{"compound": "Nd₂Re₃B₆", "space_group": "C2/c", "method": "r2SCAN meta-GGA", "E_form [eV/atom]": -0.51}
{"compound": "HoCrBr₆", "space_group": "C2", "method": "r2SCAN+U+rVV10", "E_form [eV/atom]": -1.54}
{"compound": "Hf2O3S", "space_group": "Pcca", "method": "r2SCAN meta-GGA", "E_form [eV/atom]": -3.24}
{"compound": "AgAl₆", "space_group": "R-3m", "method": "r2SCAN meta-GGA", "E_form [eV/atom]": 0.00}
{"compound": "Mg3Au2Zn4", "space_group": "C2/m", "method": "HSE06 hybrid DFT", "remark": "doubtful: it includes the strain energy of another functional's geometry", "E_form [eV/atom]": -0.26}
{"compound": "NiCr2SnO6", "space_group": "R3", "method": "DFT (PBEsol)", "E_form [eV/atom]": -1.63}
{"compound": "Ta₂Pd", "space_group": "Fmmm", "method": "r2SCAN meta-GGA", "E_form [eV/atom]": -0.23}
{"compound": "Y₂CSe", "space_group": "R-3m", "method": "r2SCAN meta-GGA", "E_form [eV/atom]": -1.41}
{"compound": "ScInAl₂", "space_group": "P4/mmm", "method": "r2SCAN meta-GGA", "E_form [eV/atom]": -0.40}
{"compound": "La₃Ti₄O₁₂", "space_group": "Im-3", "method": "r2SCAN meta-GGA", "E_form [eV/atom]": -3.56}
{"compound": "MgRu2Ga2", "space_group": "P4/mbm", "method": "r2SCAN meta-GGA", "E_form [eV/atom]": -0.27}
{"compound": "Fe₄Al", "space_group": "I4/m", "method": "DFT (PBEsol)", "E_form [eV/atom]": -0.10}
{"compound": "cubic Cs₂KMnF₆", "method": "B3LYP", "E_form [eV/atom]": -3.02}
{"compound": "Ba2CoSeO6", "space_group": "Fm-3m", "method": "r2SCAN meta-GGA", "E_form [eV/atom]": -1.85}
{"compound": "NaCd₂InS₄", "space_group": "Cm", "method": "DFT (PBEsol)", "E_form [eV/atom]": -0.70}
{"compound": "C₁₈H₁₄Cl₂CoN₄", "space_group": "Pc", "method": "r2SCAN+rVV10", "E_form [eV/atom]": -0.04}
{"compound": "Zn2Cd2SeTe3", "space_group": "R3m", "system": "2 + 2 superlattice", "method": "DFT (PBEsol)", "E_form [eV/atom]": -0.43}
{"compound": "2-manganese tetraphosphide", "space_group": "P-1", "method": "r2SCAN0", "E_form [eV/atom]": -0.03}
{"compound": "CuInSiSe4", "space_group": "I-4", "method": "r2SCAN+rVV10", "E_form [eV/atom]": -0.53}
{"compound": "BeCd₄Se₃Te₂", "space_group": "Imm2", "method": "r2SCAN meta-GGA", "E_form [eV/atom]": -0.63}
{"compound": "Pd₂Co₃In₃", "space_group": "P-62m", "method": "PET-OMat-S (machine-learned potential)", "E_form [eV/atom]": 0.04}
{"compound": "CsK₅At₆", "space_group": "C2/m", "method": "r2SCAN+rVV10", "E_form [eV/atom]": -1.50}
{"compound": "Ti₂FeIr₂PdTl₂", "space_group": "P-4m2", "method": "PET-OMat-S (machine-learned potential)", "E_form [eV/atom]": -0.16}
{"compound": "KLaTe₂", "space_group": "R-3m", "method": "DFT (PBEsol)", "E_form [eV/atom]": -1.45}